Computed values

compound & space group & system & functional & result \\
\hline
NaAlSe2 & C2/c & - & DFT (r2SCAN) & lowest ω_opt(Γ) (< 0 if imaginary) 61.84 1/cm \\
LuSc2Ga2N5 & R-3m & - & DFT (r2SCAN) & lowest ω_opt(Γ) (< 0 if imaginary) 69.05 1/cm; basal-plane (⊥ c) lattice thermal conductivity at T = 300 K 6.141 W/(m K) \\
Zr5Co & P4/mmm & with the lattice vectors of Ti5Co & DFT (r2SCAN) & lowest ω_opt(Γ) (< 0 if imaginary) 84.96 1/cm \\
SrMgBiH & P4/nmm & - & DFT (LDA) & lowest ω_opt(Γ) (< 0 if imaginary) 64.91 1/cm \\
Nd3SrN & Pm-3m & - & MACE-MPA-0 (machine-learned potential) & lowest ω_opt(Γ) (< 0 if imaginary) 22.75 1/cm \\
Au4H4SeS3 & Cm & -1.6% (100) biaxial strain & rVV10 & lowest ω_opt(Γ) (< 0 if imaginary) 35.40 1/cm \\
potassium azide & R-3m & - & DFT (LDA) & lowest ω_opt(Γ) (< 0 if imaginary) 142.6 1/cm \\
SrZnC2O6 & R-3 & - & MACE-MPA-0 (machine-learned potential) & lowest ω_opt(Γ) (< 0 if imaginary) 88.09 1/cm \\
Ni2CuAl & I4/mmm & +0.5% (001) biaxial strain & PET-OMat-S (machine-learned potential) & lowest ω_opt(Γ) (< 0 if imaginary) 186.8 1/cm \\
zirconium germanate & Cmmm & - & SG4 & lowest ω_opt(Γ) (< 0 if imaginary) 122.5 1/cm; mean high-frequency relative permittivity 4.915; long-wavelength index of refraction (isotropic average) 2.217 \\
Ba2IrO4 & I4/mmm & shear strain of +3.6% between the [100] and [001] directions & DFT (PBEsol) & lowest ω_opt(Γ) (< 0 if imaginary) 94.40 1/cm \\
Sc3Sb2 & R-3m & with the lattice vectors of Sc3Bi2 & PET-OMAD-S (machine-learned potential) & lowest ω_opt(Γ) (< 0 if imaginary) 56.46 1/cm \\